Simulation summary

r2SCAN meta-GGA gives SnGa4ZnBeGeP8 [Pmn2_1, orthorhombic] a magnetic moment of 0.00 μB per formula unit.
r²SCAN+rVV10 predicts that In4CdAs4Se [R3m, rhombohedral] has a magnetic moment of 0.00 μB per formula unit.
mBEEF predicts that FePd5 intermetallic [Cmmm, orthorhombic] has a magnetic moment of 5.23 μB per formula unit.
DFT-LDA predicts that vanadium tin selenide (VSnSe4) [P3m1, trigonal] (remark: another spin order may be lower) has a magnetic moment of 1.09 μB per formula unit.
DFT (PBEsol) gives cubic NiSrO3 (remark: doubtful) a magnetic moment of 1.05 μB per formula unit.
v2-sregTM predicts that MnSnPb [Ima2] (remark: another spin order may be lower) has a magnetic moment of 2.62 μB per formula unit.
r2SCAN meta-GGA gives Ta9Ir8AuGa2Ge7 [Imm2] a magnetic moment of 0.00 μB per formula unit.
BEEF-vdW gives TaNbCr3Co intermetallic [P2/m, monoclinic] (remark: another spin order may be lower) a magnetic moment of 1.71 μB per formula unit.
r²SCAN+rVV10 gives lanthanum nickel selenide (La2Ni2Se5) [P2_1/m, monoclinic] a magnetic moment of 0.00 μB per formula unit.
r2SCAN meta-GGA gives manganese aluminum silicide (Mn2Al2Si) [P-3m1, trigonal] (remark: another spin order may be lower) a magnetic moment of 4.8 μB per formula unit.
r²SCAN+D4 predicts that orthorhombic Bi2Se3 [Pnma] has a magnetic moment of 0.00 μB per formula unit.
r2SCAN meta-GGA gives CdGaPS [Pca21] a magnetic moment of 0.00 μB per formula unit.
r2SCAN meta-GGA gives KCdAs [P4/nmm] a magnetic moment of 0.00 μB per formula unit.
r²SCAN+rVV10 gives Bi2SO5 [C2, monoclinic] a magnetic moment of 0.00 μB per formula unit.
HSE06 hybrid DFT predicts that LuFe4Ge2 [P42/mnm] has a magnetic moment of 10.46 μB per formula unit.
revTPSS gives barium strontium ruthenium oxide (BaSrRu2O6) [Imm2, orthorhombic] (remark: another spin order may be lower) a magnetic moment of 3.88 μB per formula unit.